Computed values

[r²SCAN+rVV10] CoSn (10-10) on top of LaCuO3 (01-12): separation work = 3.78 J/m^2, d_min (film–substrate) = 1.82 Å, work function of CoSn minus that of LaCuO3 = -2.08 eV
[r²SCAN+U and HSE06] Co2BiF9 (space group C2): highest longitudinal-optic (LO) polar mode frequency = 647 cm⁻¹
[DFT-r2SCAN] AgPt12Sb3 (space group P4/mmm): electronic DOS at the Fermi energy = 0.39 per eV per atom
[DFT-r2SCAN] AlGaP2 (space group P-4m2) (remark: signs depend on the cell's orientation): SHG coefficient d31 = -28.3 pm/V
[DFT-r2SCAN] Pt2HfY2 (space group P4/mbm): Y 4d PDOS at E_F (states/eV/Y atom) = 0.96, Hf 5d PDOS at E_F (states/eV/Hf atom) = 0.97, Pt 5d PDOS at E_F (states/eV/Pt atom) = 0.17
[r²SCAN+SOC] GaNbTiC (space group P-6m2), Hf_Nb, 1 in 8: average DOS within approximately ±0.4 eV of the Fermi level = 0.309 states/eV per atom
[DFT-r2SCAN] IrNi3La2 (space group R-3m): unscreened free-electron (Drude) plasma energy = 3.52 eV, lowest plasmon frequency = 12.83 eV, Q_LSP (−ε′/ε″) at 633 nm = 0.07, solar absorptance at zero transmittance = 41 %, luminous transmittance of a 10 nm thick film = 23 %, width of the hyperbolic frequency range = 0.00 eV
[DFT-r2SCAN] NbPdGa (space group I4mm): mean atomic volume = 15.5 Å3/atom
[DFT-HSE06] amorphous indium-gallium-zinc-oxygen (14.3 at.% In, 14.3 at.% Ga, 14.3 at.% Zn and 57.1 at.% O), Ba_In, mean over sites (remark: this method missed its lab check; a learned potential made the glass; only 1 of 6 sites gave a value): vertical CTL (-1 → 0) vs. VBM = 0.20 eV, vertical defect level below E_c, charge state -1 to 0 = 2.50 eV
[DFT-r2SCAN] TbOsGa3 (space group Pm-3m): intraband plasma frequency Ω_p = 3.6 eV, root mean square electron velocity on the Fermi surface = 0.45 ×10⁶ m/s, electronic density of states N(E_F) for both spin directions = 0.41 per eV per atom, dimensionless electron–phonon coupling (EPC) strength λ = 0.52, transport electron-phonon coupling constant = 0.51, energy below which phonons contribute 50% of the transport coupling constant λ_tr = 13 meV
[r²SCAN+rVV10] PuTl2CsI6 (space group P1): energy separation to the next valence band of the same spin = 0.10 eV, ΔE to VB top of opposite spin = 0.00 eV
[DFT-r2SCAN] GaZn2Rh5B2 (space group P4/mbm): bulk resistivity times mean free path along the axis where the product is largest = 29.7 ×10⁻¹⁶ Ω m²
[DFT-HSE06] HfS (space group P6_3/mmc): computed energy gap = 0.00 eV
[DFT-r2SCAN] L10 IrTi(001), a half-occupied layer of Ti termination above Ir: isotropic surface stress f (tensile positive) = 2.0 N/m
[DFT-r2SCAN] SrS2 (space group I4/mcm): Fröhlich α (electrons) = 1.82, polaron binding energy for electrons = 52 meV, polaron effective mass m*_p (electron) = 0.86 m0, hole Fröhlich parameter α_h = 1.73, binding energy of the hole polaron = 49 meV, polaron-renormalised hole mass = 0.77 m0
[r²SCAN+rVV10] ReLi2Cl6 (space group R-3): energy above the hull (EAH) = 0.0 meV/atom, cohesive energy (E_coh) = 3.61 eV per atom, density = 3.59 g/cm3, SOC-corrected formation energy = -1.477 eV per atom